Simulation summary

lead promethium indium bromide (PbPmInBr₆) in P3̄1c was studied in r2SCAN+rVV10, where its electron mass (in the ab plane) equals 2.7 m_e and its electron mass (along c) equals 1.5 m_e. Within r2SCAN+U, BaCo2Si2O7 in C2/c is found to have an electron mass (at 5° from [10−1]) of 28 m_e. Pa₂H₄Te₃ in C2/m was studied in r²SCAN, where its electron mass (at 10° from the normal to the ab plane) equals 6.2 m_e, its electron mass (at 10° from a) equals 7.9 m_e and its electron mass (along b) equals 9.4 m_e. cesium mercury cadmium fluoride (Cs₃HgCd₂F₉) in P3̄m1 was studied in r²SCAN, where its electron mass (in the ab plane) equals 0.45 m_e and its electron mass (along c) equals 0.51 m_e. Within r2SCAN+U+rVV10, francium manganese iodide (Fr₂MnI₅) in I4mm is found to have an electron mass (in the ab plane) of 1.3 m_e and an electron mass (along c) of 16 m_e. LiSrLa₃FeO₈ in Amm2 was studied in r2SCAN+U, where its electron mass (along b) equals 33 m_e and its electron mass (along a) equals 36 m_e. GeNTe in C2/m was studied in r2SCAN+rVV10, where its electron mass (along b) equals 0.082 m_e, its electron mass (along a) equals 0.083 m_e and its electron mass (normal to the ab plane) equals 15 m_e. SrMgPH in R-3m was studied in r²SCAN, where its electron mass (in the ab plane) equals 0.91 m_e and its electron mass (along c) equals 3.0 m_e.